Calculated properties

Formula & Symmetry & Method & Result \\
\hline
Rb$_3$SbS$_3$ & No. 198 & r²SCAN+rVV10 & band-gap shift per unit pressure 14.2 meV/GPa; calculated volume deformation potential of the band gap a$_V$ -0.24 eV; calculated derivative of the smallest direct gap with respect to ln V -0.33 eV; bulk modulus of elasticity 17.2 GPa \\
ordered MgTe$_{0.2}$Se$_{0.8}$ & No. 119 & r²SCAN+rVV10 & band-gap shift per unit pressure 66.7 meV/GPa; calculated volume deformation potential of the band gap a$_V$ -3.20 eV; calculated derivative of the smallest direct gap with respect to ln V -3.49 eV; bulk modulus of elasticity 48.0 GPa \\
C$_{15}$H$_{11}$NS & No. 36 & r²SCAN+rVV10 & band-gap shift per unit pressure -181 meV/GPa; calculated volume deformation potential of the band gap a$_V$ 2.10 eV; calculated derivative of the smallest direct gap with respect to ln V 2.10 eV; bulk modulus of elasticity 11.6 GPa \\
VMg$_3$O$_4$ & No. 65 & r²SCAN+U & band-gap shift per unit pressure 37.9 meV/GPa; calculated volume deformation potential of the band gap a$_V$ -6.50 eV; calculated derivative of the smallest direct gap with respect to ln V -6.64 eV; volume dependence of the magnetic moment, ∂ln m/∂ln V 0.17; bulk modulus of elasticity 171 GPa \\
Ba2SiS4 & P21/m & r²SCAN+rVV10 & band-gap shift per unit pressure -22.2 meV/GPa; calculated volume deformation potential of the band gap a$_V$ 0.75 eV; calculated derivative of the smallest direct gap with respect to ln V 0.67 eV; bulk modulus of elasticity 33.8 GPa \\
C$_{14}$H$_{17}$ClN$_2$ & No. 2 & r²SCAN+rVV10 & band-gap shift per unit pressure -121 meV/GPa; calculated volume deformation potential of the band gap a$_V$ 1.59 eV; calculated derivative of the smallest direct gap with respect to ln V 1.43 eV; bulk modulus of elasticity 13.1 GPa \\
LaAsTe & No. 62 & r²SCAN+rVV10 & band-gap shift per unit pressure -3.4 meV/GPa; calculated volume deformation potential of the band gap a$_V$ 0.22 eV; calculated derivative of the smallest direct gap with respect to ln V -0.40 eV; bulk modulus of elasticity 63.5 GPa \\
Mn$_2$Na$_2$O$_3$ & No. 96 & r²SCAN+U & band-gap shift per unit pressure 13.5 meV/GPa; calculated volume deformation potential of the band gap a$_V$ -0.99 eV; calculated derivative of the smallest direct gap with respect to ln V -1.67 eV; volume dependence of the magnetic moment, ∂ln m/∂ln V 0.13; bulk modulus of elasticity 73.2 GPa \\